| Compound | Method | Remark | Result |
|---|---|---|---|
| Cd3Mo on an amorphous HfO2 substrate | r2SCAN with HSE06 band edges | a learned potential made the glass; doubtful | φBp 4.02 eV |
| crystalline NbOs on an amorphous HfO2 substrate, with 4.5 interfacial O atoms per nm² | r2SCAN with HSE06 band edges | a learned potential made the glass; doubtful | φBp 3.704 eV |
| amorphous Sc0.7Zr0.3O1.65 deposited on GaN | r2SCAN with hybrid band edges | a learned potential made the glass | valence band offset (barrier for holes from the semiconductor into the insulator) 1.087 eV |
| Mo3Si(111) [Pm-3n]/Ge4As2Te7(0001) [R-3m] | r2SCAN+rVV10 with HSE06 band edges | this method failed a lab check: a barrier's change between two metals on one substrate | φBp -0.05 eV |
| crystalline Rh3Hf on amorphous HfO2 with 2 O/nm² between them | r2SCAN with HSE06 band edges | a learned potential made the glass; doubtful | φBp 3.465 eV |